DFT results

DFT-PBEsol run on monoclinic NaLiY₂S₄ (space group Cm, #8) finished: unit cell volume = 331.8 Å³, number of formula units Z = 2, volume per atom = 20.74 Å³
BLYP run on palmierite-type Sr₃(PO₄)₂ finished: cell volume (hexagonal axes, 39 atoms) = 533.5 Å³
PET-MAD-S 1.6 (machine-learned potential) run on orthorhombic Y₂GaAlN₄ (space group Pmm2, #25) finished: cell volume = 109.0 Å³, number of formula units Z = 1
DFT (r2SCAN) run on hexagonal Sc₃Ni₂PdAl₃ (space group P6̄2m, #189) finished: unit-cell volume = 147.7 Å³, number of formula units Z = 1
DFT-PBEsol run on tetragonal WP (space group I4₁md, #109) finished: unit-cell volume (8 atoms) = 114.5 Å³
DFT (r2SCAN) run on tetragonal LaRh₂B₂N (space group I4/mmm, #139) finished: volume of the unit cell = 151.0 Å³, number of atoms in the cell = 12
DFT-PBEsol run on orthorhombic Mg₃RuPd₂In₂Ge (space group Amm2, #38) finished: unit cell volume (18 atoms) = 312.8 Å³
Stillinger-Weber (force field) run on Cd2SSe (space group P-4m2) finished: unit cell volume = 209.8 Å³, number of atoms in the cell = 8, volume per atom = 26.23 Å³